Computed values

## BaNiC2 [#38]
r²SCAN results
energy of the nonpolar reference structure relative to the polar phase: 826 meV atom⁻¹